| Compound | Space group | Theory | Result |
|---|---|---|---|
| SnAs2Te4 | R-3m | r2SCAN shifted to the HSE06 gap + SOC | refractive index at 589 nm (across c) 4.07; refractive index at 589 nm (along c) 4.58 |
| Na2CoAsO7C | P21/m | r2SCAN+U shifted to the HSE06 gap | refractive index at 589 nm (along b) 1.73; refractive index at 589 nm (at 13° from a) 1.73; refractive index at 589 nm (at 10° from c) 1.86 |
| NbZrMnO6 | P42nm | r2SCAN+U shifted to the HSE06 gap | refractive index at 589 nm (across c) 2.23; refractive index at 589 nm (along c) 2.45 |
| MnCa2As2 | Cmc21 | r2SCAN shifted to the HSE06 gap | refractive index at 589 nm (along a) 3.53; refractive index at 589 nm (along b) 3.67; refractive index at 589 nm (along c) 3.57 |